Compound  Space group  Case  Functional  Remark  Result  lab value
rocksalt calcium telluride  -  at 1.5 GPa  PBE  -  hole effective mass (harmonic mean over directions) 0.304 mₑ  -
manganese(III) arsenate  I41md, No. 109  -  r2SCAN+rVV10  -  mass per unit volume 5.53 g/cm^3; E_hull (compound itself excluded from the hull) 65 meV per atom; crystal binding energy relative to isolated atoms 4.63 eV atom⁻¹  -
Pd4RbS2  Cmmm, No. 65  -  r2SCAN+rVV10  the magnetic order is undecided  maximum local moment m_max 0.08 μ_B; magnetisation μ0M 0.04 T; absolute value of the spin polarization at EF 10 %; ferromagnetic stabilization energy relative to the lowest competing magnetic order 1 meV per magnetic atom  -
BeBrCl  Cmc21, No. 36  -  r2SCAN+rVV10  -  lowest optical phonon frequency 75 cm⁻¹; maximum zone-center phonon frequency with LO-TO splitting 671 cm⁻¹; total width of the hyperbolic bands 251 cm⁻¹; lowest IR-active phonon frequency 384 cm⁻¹  -
La2CrVO6  P21/c  -  r2SCAN+U  -  total magnetic moment per atom 0.1 Bohr magnetons per atom  -
ZrGa2ZnN4  P3m1, No. 156  (11-20)-oriented surface  HSE06, with the vacuum from r2SCAN  -  surface ionisation potential at the HSE06 level 5.53 eV; E_vac − EC (HSE06) 2.60 eV  -
Ca3Ag2K2Br10  C2/m, No. 12  -  r²SCAN  -  mass per unit volume 3.87 g/cm^3; E_hull (compound itself excluded from the hull) 16 meV per atom; crystal binding energy relative to isolated atoms 3.39 eV atom⁻¹  -
TiCl3  P-31c  -  r2SCAN+rVV10  -  ΔHf -2.0 eV atom⁻¹  TiCl3 (phase not stated): formation enthalpy = -172.3 kcal/mol (298 K, reduction equilibria)
HfMgY2Sb2  P-4m2, No. 115  -  r²SCAN  -  mass per unit volume 6.92 g/cm^3; E_hull (compound itself excluded from the hull) 155 meV per atom; crystal binding energy relative to isolated atoms 4.35 eV atom⁻¹; density of states at the Fermi energy 0.53 per eV per atom  -
thortveitite-type scandium pyrogermanate  C2/m, No. 12  -  HSE06  -  computed minimum direct energy gap 6.41 eV; mass per unit volume 4.21 g/cm^3; E_hull (compound itself excluded from the hull) -7 meV per atom  -
GaAlS3  Cm  -  MACE-MPA-0 (machine-learned potential)  -  min. optical phonon freq. at Γ (imag. as negative) 70.35 cm⁻¹  -
wurtzite-stannite Cu2ZnGeS4  Pmn21  -  HSE06  -  computed E_gap 1.8 eV  band gap = 2.0 eV (orthorhombic)